With r2SCAN, we obtain for α-KErW₂O₈ a shear modulus of 44.5 GPa, a Young's modulus of 117 GPa, a Poisson ratio of 0.32, a density of 7.51 g/cm³, a hydrostatic bulk modulus of 105 GPa and a universal anisotropy index of 1.2.